DFT results

formula & space group & functional & result \\
\hline
HfO8Ti3 & Cm & PET-MAD-S 1.6+D3(BJ) (machine-learned potential) & unit-cell volume 299.7 Å³; number of atoms in the cell 24 \\
CNb8 & P-3m1 & r2SCAN & unit-cell volume 152.9 Å³; number of atoms in the cell 9 \\
SnC & Pmma & PET-OMat-S (machine-learned potential) & unit-cell volume (Z = 4) 149.4 Å³ \\
AgGaHg2S4 & I-42m & BLYP & unit-cell volume (Z = 2) 420.5 Å³ \\
GdB9 & P4/mmm & r2SCAN & unit-cell volume 210.8 Å³; number of atoms in the cell 20 \\
TaVSn & Imma & OFR2 & unit-cell volume 206.3 Å³; number of atoms in the cell 12; volume per atom 17.19 Å³ \\
Al3Cu & P4/mmm & PBEsol & unit-cell volume (4 atoms) 58.77 Å³ \\
Zn(IO3)(OH) & Cc & r2SCAN+rVV10 & unit-cell volume (Z = 4) 385.3 Å³ \\
MgPb4S3Se2 & Cm & LDA & unit-cell volume (Z = 2) 494.9 Å³ \\
Cd3Pb3SSe2Te3 & Cm & RPBE & unit-cell volume (Z = 2) 724.5 Å³ \\
Ba3Cs2O14P4 & P212121 & AM05 & unit-cell volume (Z = 4) 1652 Å³ \\
Y2PtO5 & C2/m & r2SCAN & unit-cell volume (32 atoms) 435.8 Å³ \\
HfK2O6W & Fm-3m & PET-OMAD-S (machine-learned potential) & unit-cell volume (Z = 4) 513.5 Å³ \\
BaBr5Pd & C2/c & r2SCAN+rVV10 & unit-cell volume 813.4 Å³; number of formula units Z 4 \\
Cl8Fe2NaRb & C2/m & r2SCAN+U+rVV10 & unit-cell volume 697.9 Å³; number of atoms in the cell 24 \\
AlRu2Ta & P4/mmm & SevenNet-0 (machine-learned potential) & unit-cell volume 58.73 Å³; number of formula units Z 1 \\